Task: estimate the r2SCAN result for PdIr3Si4 (space group No. 6).
Answer: energy above hull 0.0 meV/atom, cohesive energy 6.24 eV/atom, states at Fermi level 0.19 per eV per atom, unenhanced Sommerfeld coefficient 3.68 mJ/(mol K²), density 11.49 g/cm³ and formation energy with spin-orbit coupling -0.698 eV/atom

Task: estimate the r2SCAN+rVV10 result for PdVSe4 (space group Cm).
Answer: energy above hull 51 meV/atom, cohesive energy 3.90 eV/atom, states at Fermi level 0.15 per eV per atom, unenhanced Sommerfeld coefficient 2.04 mJ/(mol K²) and density 6.14 g/cm³

Q: What does r2SCAN give for Ag2Ba (space group No. 141)?
A: The energy above hull is 19 meV/atom, the cohesive energy is 2.86 eV/atom, the states at Fermi level is 0.47 per eV per atom, the unenhanced Sommerfeld coefficient is 3.36 mJ/(mol K²) and the density is 6.46 g/cm³.

Q: What does PET-MAD, harmonic, on a structure that the potential relaxed and DFT didn't give for BaMoAgP3 (space group Pm)?
A: The ratio of the lowest phonon gap's upper edge to its lower (1 if there is no gap) by a learned potential is 1.04, the zero-point energy by a learned potential is 37.6 meV per atom and the vibrational entropy at 298 K by a learned potential is 194.4 J/(mol K).

Q: What does PBEsol+DMFT give for Pd5V (space group No. 65)?
A: The electronic heat capacity coefficient γ is 32.238 mJ/(mol K²).

Task: estimate the r2SCAN result for Mn2PdAu2 (space group C2/m).
Answer: energy above hull 26 meV/atom, cohesive energy 3.85 eV/atom, states at Fermi level 0.34 per eV per atom, unenhanced Sommerfeld coefficient 4.00 mJ/(mol K²), density 12.73 g/cm³ and formation energy with spin-orbit coupling -0.389 eV/atom

Task: estimate the r2SCAN result for Co2Pt3 (space group I4/mmm).
Answer: energy above hull 1 meV/atom, cohesive energy 5.44 eV/atom, states at Fermi level 0.68 per eV per atom, unenhanced Sommerfeld coefficient 8.05 mJ/(mol K²), density 16.98 g/cm³ and formation energy with spin-orbit coupling -0.131 eV/atom

Task: estimate the PBEsol+DMFT result for Sn2Ti (space group No. 140).
Answer: electronic heat capacity coefficient γ 5.298 mJ/(mol K²)